| crystal | symmetry | functional | remark | formation energy [eV atom⁻¹] |
|---|---|---|---|---|
| tetragonal MnGe2 | I4/mcm, #140 | DFT-LDA | doubtful | -0.11 |